Rb₂VI₅Br in Fmm2 by r²SCAN+U+rVV10 -> quadrupole coupling size (V) 8.31 MHz, highest NQR line (V) 1.76 MHz, field gradient Vzz (Br) 17.1 ×10²¹ V/m², field gradient's asymmetry (Br) 0.27, quadrupole coupling size (Br) 128 MHz, highest NQR line (Br) 64.8 MHz
Sc2Ni3Zn4 in Fmmm by r2SCAN -> quadrupole coupling size (Zn) 10.4 MHz, highest NQR line (Zn) 2.78 MHz
LaMg₂Si₂ in I4/mmm by r2SCAN -> quadrupole coupling size (Mg) 2.10 MHz, highest NQR line (Mg) 0.631 MHz, field gradient Vzz (Si) 3.50 ×10²¹ V/m², field gradient's asymmetry (Si) 0.00
TiAl₂Si in I4/mmm by r2SCAN -> quadrupole coupling size (Al) 1.09 MHz, highest NQR line (Al) 0.328 MHz, field gradient Vzz (Si) 6.15 ×10²¹ V/m², field gradient's asymmetry (Si) 0.00
Ta₄Fe₇Ge₆ in Im3̄m by r2SCAN -> quadrupole coupling size (Ge) 15.5 MHz, highest NQR line (Ge) 2.58 MHz
K₃Gd(BO₃)₂ in Pnnm by r2SCAN -> quadrupole coupling size (B) 2.59 MHz, highest NQR line (B) 1.30 MHz
CsPbScI₆ in P312 by r²SCAN+rVV10 -> quadrupole coupling size (I) 328 MHz, highest NQR line (I) 94.7 MHz
RbZnRhF₆ in Imma by r2SCAN -> quadrupole coupling size (Zn) 12.4 MHz, highest NQR line (Zn) 3.72 MHz, field gradient Vzz (Rh) 5.64 ×10²¹ V/m², field gradient's asymmetry (Rh) 0.18
HfTa₂Co₉ in R3̄m by r2SCAN -> quadrupole coupling size (Ta) 1108 MHz, highest NQR line (Ta) 238 MHz
NbMn₂Pd₈ in C2/m by r2SCAN -> quadrupole coupling size (Mn) 11.1 MHz, highest NQR line (Mn) 3.00 MHz
SrTiV₂O₈ in C2/c by r2SCAN -> quadrupole coupling size (Ti) 15.2 MHz, highest NQR line (Ti) 3.17 MHz, field gradient Vzz (V) 1.67 ×10²¹ V/m², field gradient's asymmetry (V) 0.40, quadrupole coupling size (V) 2.10 MHz, highest NQR line (V) 0.443 MHz
MgMnPa2O8 in C2 by r2SCAN -> quadrupole coupling size (Mn) 8.86 MHz, highest NQR line (Mn) 2.35 MHz